Q: What does MS0 give for copper thiophosphate (Cu$_3$PS$_4$) in I$\bar{4}$2m, #121?
A: The volume of the unit cell (16 atoms) is 274.0 Å³.

Task: estimate the SevenNet-l3i5 (machine-learned potential) result for BaSrCuO3 in Imm2.
Answer: volume of the unit cell 195.9 Å³, number of atoms in the cell 12 and volume per atom 16.32 Å³

Task: estimate the PBE result for barium metaplumbate (BaPbO$_3$) in R3m, #160.
Answer: cell volume V (hexagonal axes, Z = 3) 255.2 Å³ and volume per atom 17.01 Å³

Task: estimate the r²SCAN result for Ti2IrAuAl2 in P-6m2.
Answer: cell volume 93.54 Å³ and number of formula units Z 1

Q: What does r2SCAN+rVV10 give for Li$_2$AuSb in F$\bar{4}$3m, #216?
A: The cell volume (16 atoms) is 277.6 Å³ and the volume per atom is 17.35 Å³.

Q: What does r²SCAN give for TbOs2Si2 in I4/mmm?
A: The volume of the conventional unit cell is 167.0 Å³ and the number of atoms in the cell is 10.

Task: estimate the HSE12s+SOC result for PtSi2 in Fm-3m.
Answer: cell volume V (12 atoms) 188.6 Å³

Q: What does r2SCAN+rVV10 give for Ti$_4$MnPd$_3$ in P4/mmm, #123?
A: The unit cell volume (8 atoms) is 117.6 Å³ and the volume per atom is 14.70 Å³.

Q: What does SevenNet-0 (machine-learned potential) give for In3Ga2P3As2 in R3m?
A: The unit cell volume (hexagonal axes) is 759.8 Å³, the number of formula units Z is 3 and the volume per atom is 25.33 Å³.

Q: What does rVV10 give for ReSSe in P$\bar{3}$m1, #164?
A: The volume of the unit cell is 115.9 Å³, the number of atoms in the cell is 6 and the volume per atom is 19.31 Å³.

Q: What does PBE give for In2BAlN4 in Pm?
A: The unit cell volume (Z = 1) is 96.66 Å³.

Q: What does r²SCAN give for Ba$_2$PtZnGe$_2$ in P$\bar{6}$m2, #187?
A: The cell volume V is 162.2 Å³ and the number of atoms in the cell is 6.

Task: estimate the MS1 result for Tl3In2P3S3 in Pmm2.
Answer: cell volume (Z = 1) 311.8 Å³

Task: estimate the PBEsol result for Ti$_3$Ru$_2$Os in P$\bar{3}$m1, #164.
Answer: unit cell volume (Z = 1) 85.12 Å³

Task: estimate the LDA result for Sr$_3$Ga in P4/mmm, #123.
Answer: conventional cell volume 148.7 Å³ and number of atoms in the cell 4

Q: What does r²SCAN give for Ba$_{10}$LaMg in I4/mmm, #139?
A: The unit-cell volume (Z = 2) is 1385 Å³ and the volume per atom is 57.69 Å³.

Task: estimate the PBEsol result for Mg$_4$ZnCdO$_6$ in C2/m, #12.
Answer: unit cell volume (Z = 2) 241.2 Å³

Q: What does PBEsol give for VCo$_3$Ni$_4$ in I4/mmm, #139?
A: The unit cell volume is 168.5 Å³, the number of formula units Z is 2 and the volume per atom is 10.53 Å³.

Q: What does HSE06 give for ordered AgAl$_{0.5}$Ga$_{0.5}$S$_{0.5}$Se$_{1.5}$ in P1, #1?
A: The unit-cell volume is 192.1 Å³ and the number of atoms in the cell is 8.

Q: What does r2SCAN+D3(BJ)-ATM give for ordered AgAl$_{0.5}$Ga$_{0.5}$S$_2$ in I$\bar{4}$, #82?
A: The cell volume V is 337.8 Å³, the number of atoms in the cell is 16 and the volume per atom is 21.11 Å³.

Q: What does r2SCAN+D3(BJ) give for InGaAl2N4 in P-42m?
A: The volume of the conventional unit cell is 93.73 Å³ and the number of formula units Z is 1.

Q: What does r2SCAN+D4 give for beta-germanium nitride in P6$_3$/m, #176?
A: The volume of the unit cell (14 atoms) is 171.4 Å³ and the volume per atom is 12.24 Å³.

Task: estimate the SevenNet-0 (machine-learned potential) result for PZO (PbZrO$_3$) in Pnma, #62.
Answer: unit-cell volume (Z = 4) 292.0 Å³

Q: What does r²SCAN give for Cd4SSeTe2 in Cmmm?
A: The conventional cell volume is 401.6 Å³ and the number of formula units Z is 2.

Task: estimate the r2SCAN+rVV10 result for AgAl$_5$ in C2/m, #12.
Answer: conventional cell volume 194.3 Å³ and number of formula units Z 2

Task: estimate the LDA result for MnFe in Pm-3m.
Answer: volume of the unit cell 20.61 Å³ and number of atoms in the cell 2

Task: estimate the r²SCAN result for TiVAl$_6$ in P4/mmm, #123.
Answer: cell volume (Z = 1) 120.3 Å³

Task: estimate the PET-OMAD-S (machine-learned potential) result for CuRh$_3$ in I4/mmm, #139.
Answer: cell volume (8 atoms) 104.1 Å³

Task: estimate the PBEsol+D3(BJ) result for mercury selenide (HgSe) in P4$_2$/mnm, #136.
Answer: unit cell volume 237.2 Å³ and number of formula units Z 4

Task: estimate the r2SCAN+rVV10 result for pyrite-type MgSe$_2$.
Answer: volume of the conventional unit cell 267.4 Å³, number of atoms in the cell 12 and volume per atom 22.28 Å³

Q: What does SevenNet-l3i5 (machine-learned potential) give for BeAu$_2$I$_3$Br in Cm, #8?
A: The unit cell volume is 523.3 Å³ and the number of atoms in the cell is 14.

Task: estimate the r²SCAN result for BeSnPBi in Cc, #9.
Answer: unit-cell volume (Z = 4) 395.7 Å³